Calculated properties

We ran DFT-r2SCAN on Sr2CaAlSi2 [Ibam] and found that its energy above hull is 122 meV/atom, its cohesive energy is 3.50 eV/atom, its states at Fermi level is 0.40 per eV per atom, its unenhanced Sommerfeld coefficient is 5.58 mJ/(mol K²) and its density is 2.90 g/cm³. When hR24-tungsten triboride (WB3) is calculated with DFT-r2SCAN, the energy above hull is 0.0 meV/atom, the cohesive energy is 6.95 eV/atom, the states at Fermi level is 0.09 per eV per atom, the unenhanced Sommerfeld coefficient is 0.84 mJ/(mol K²), the density is 9.82 g/cm³ and the formation energy with spin-orbit coupling is -0.297 eV/atom. We ran DFT-r2SCAN on HfZnAl [P-6m2] and found that its energy above hull is 18 meV/atom, its cohesive energy is 4.23 eV/atom, its states at Fermi level is 0.31 per eV per atom, its unenhanced Sommerfeld coefficient is 2.19 mJ/(mol K²), its density is 8.88 g/cm³ and its formation energy with spin-orbit coupling is -0.417 eV/atom. When La₃Cu₂ [I4/mmm] is calculated with DFT-r2SCAN, the energy above hull is 45 meV/atom, the cohesive energy is 4.01 eV/atom, the states at Fermi level is 0.88 per eV per atom, the unenhanced Sommerfeld coefficient is 10.35 mJ/(mol K²) and the density is 6.70 g/cm³. When Ba₃Ag₂Si₄ [C2/m] is calculated with DFT-r2SCAN, the energy above hull is 67 meV/atom, the cohesive energy is 3.82 eV/atom, the states at Fermi level is 0.55 per eV per atom, the unenhanced Sommerfeld coefficient is 11.70 mJ/(mol K²) and the density is 5.01 g/cm³. When Mo4Rh3Ir2 [C2/m] is calculated with DFT-r2SCAN, the energy above hull is 74 meV/atom, the cohesive energy is 6.10 eV/atom, the states at Fermi level is 0.67 per eV per atom, the unenhanced Sommerfeld coefficient is 14.22 mJ/(mol K²), the density is 13.65 g/cm³ and the formation energy with spin-orbit coupling is -0.207 eV/atom. When BaMgAg2 [Pmmn] is calculated with DFT-r2SCAN, the energy above hull is 26 meV/atom, the cohesive energy is 2.59 eV/atom, the states at Fermi level is 0.54 per eV per atom, the unenhanced Sommerfeld coefficient is 5.08 mJ/(mol K²) and the density is 5.44 g/cm³. When copper(I) selenide (Cu2Se) [C2/m] is calculated with r2SCAN+rVV10, the energy above hull is 52 meV/atom, the cohesive energy is 3.76 eV/atom, the states at Fermi level is 0.14 per eV per atom, the unenhanced Sommerfeld coefficient is 0.99 mJ/(mol K²) and the density is 7.01 g/cm³. In experiments on Cu2Se (berzelianite, Fm-3m), the density is 6.835 g/cm³ (X-ray). In experiments on Cu2Se (phase not stated), the cohesive energy is 3.34 eV per atom (heats of formation). When BaAgAmSe3 [Cmcm] is calculated with r2SCAN+rVV10, the energy above hull is 0.0 meV/atom, the cohesive energy is 4.34 eV/atom, the states at Fermi level is 0.54 per eV per atom, the unenhanced Sommerfeld coefficient is 7.68 mJ/(mol K²), the density is 7.34 g/cm³ and the formation energy with spin-orbit coupling is -1.665 eV/atom. We ran DFT-r2SCAN on Mg3AgBi [P21/m] and found that its energy above hull is 107 meV/atom, its cohesive energy is 2.20 eV/atom, its states at Fermi level is 0.33 per eV per atom, its unenhanced Sommerfeld coefficient is 3.85 mJ/(mol K²), its density is 5.52 g/cm³ and its formation energy with spin-orbit coupling is -0.131 eV/atom. When AgIn2Te4 [I-4] is calculated with r2SCAN+rVV10, the energy above hull is 65 meV/atom, the cohesive energy is 2.92 eV/atom, the states at Fermi level is 0.62 per eV per atom, the unenhanced Sommerfeld coefficient is 10.15 mJ/(mol K²), the density is 6.02 g/cm³ and the formation energy with spin-orbit coupling is -0.281 eV/atom. When Zn₅GaAl₆ [C2/m] is calculated with DFT-r2SCAN, the energy above hull is 43 meV/atom, the cohesive energy is 2.60 eV/atom, the states at Fermi level is 0.32 per eV per atom, the unenhanced Sommerfeld coefficient is 9.2 mJ/(mol K²) and the density is 5.00 g/cm³. We ran DFT-r2SCAN on AuHf₃N₂ [P6₃/mmc] and found that its energy above hull is 99 meV/atom, its cohesive energy is 6.74 eV/atom, its states at Fermi level is 0.55 per eV per atom, its unenhanced Sommerfeld coefficient is 7.74 mJ/(mol K²), its density is 14.59 g/cm³ and its formation energy with spin-orbit coupling is -1.399 eV/atom. We ran DFT-r2SCAN on ScHf2NiCu2Al3 [Amm2] and found that its energy above hull is 9 meV/atom, its cohesive energy is 4.98 eV/atom, its states at Fermi level is 0.51 per eV per atom, its unenhanced Sommerfeld coefficient is 10.71 mJ/(mol K²), its density is 7.73 g/cm³ and its formation energy with spin-orbit coupling is -0.540 eV/atom. We ran r2SCAN+rVV10 on Cs₂U₂Te₅ [Cmce] and found that its energy above hull is 15 meV/atom, its cohesive energy is 4.06 eV/atom, its states at Fermi level is 0.35 per eV per atom, its unenhanced Sommerfeld coefficient is 7.47 mJ/(mol K²), its density is 6.83 g/cm³ and its formation energy with spin-orbit coupling is -1.160 eV/atom. When CoPd₆Au [P4/mmm] is calculated with DFT-r2SCAN, the energy above hull is 15 meV/atom, the cohesive energy is 4.12 eV/atom, the states at Fermi level is 0.99 per eV per atom, the unenhanced Sommerfeld coefficient is 18.72 mJ/(mol K²), the density is 12.44 g/cm³ and the formation energy with spin-orbit coupling is -0.031 eV/atom. When MnIrZn₂ [I4/mmm] is calculated with DFT-r2SCAN, the energy above hull is 0.0 meV/atom, the cohesive energy is 3.66 eV/atom, the states at Fermi level is 0.33 per eV per atom, the unenhanced Sommerfeld coefficient is 3.16 mJ/(mol K²), the density is 11.37 g/cm³ and the formation energy with spin-orbit coupling is -0.328 eV/atom. We ran DFT-r2SCAN on protactinium monocarbide (PaC) [Fm3̄m] and found that its energy above hull is 0.0 meV/atom, its cohesive energy is 7.57 eV/atom, its states at Fermi level is 0.77 per eV per atom, its unenhanced Sommerfeld coefficient is 3.64 mJ/(mol K²), its density is 12.27 g/cm³ and its formation energy with spin-orbit coupling is -0.623 eV/atom. We ran DFT-r2SCAN on BiNi₂Se₃ [P3̄m1] and found that its energy above hull is 57 meV/atom, its cohesive energy is 3.50 eV/atom, its states at Fermi level is 0.44 per eV per atom, its unenhanced Sommerfeld coefficient is 6.24 mJ/(mol K²), its density is 7.76 g/cm³ and its formation energy with spin-orbit coupling is -0.296 eV/atom. We ran DFT-r2SCAN on Hf₂Co₃Ni [R3̄m] and found that its energy above hull is 39 meV/atom, its cohesive energy is 5.58 eV/atom, its states at Fermi level is 0.70 per eV per atom, its unenhanced Sommerfeld coefficient is 9.84 mJ/(mol K²), its density is 12.01 g/cm³ and its formation energy with spin-orbit coupling is -0.321 eV/atom. We ran DFT-r2SCAN on Hf₂Fe₃Pt [P6₃/mmc] and found that its energy above hull is 84 meV/atom, its cohesive energy is 5.85 eV/atom, its states at Fermi level is 0.34 per eV per atom, its unenhanced Sommerfeld coefficient is 4.86 mJ/(mol K²), its density is 13.11 g/cm³ and its formation energy with spin-orbit coupling is -0.460 eV/atom. When K3Mn2Br8 [R-3m] is calculated with r2SCAN+U+rVV10, the energy above hull is 106 meV/atom, the states at Fermi level is 0.57 per eV per atom, the unenhanced Sommerfeld coefficient is 17.6 mJ/(mol K²) and the density is 3.32 g/cm³. When Ba₂Mg₄Sn₃Bi [P4̄m2] is calculated with DFT-r2SCAN, the energy above hull is 48 meV/atom, the cohesive energy is 2.88 eV/atom, the states at Fermi level is 0.16 per eV per atom, the unenhanced Sommerfeld coefficient is 3.9 mJ/(mol K²), the density is 5.19 g/cm³ and the formation energy with spin-orbit coupling is -0.580 eV/atom. When MnIr5Al4 [P4/mmm] is calculated with DFT-r2SCAN, the energy above hull is 9 meV/atom, the cohesive energy is 6.25 eV/atom, the states at Fermi level is 0.15 per eV per atom, the unenhanced Sommerfeld coefficient is 3.4 mJ/(mol K²), the density is 13.76 g/cm³ and the formation energy with spin-orbit coupling is -0.907 eV/atom.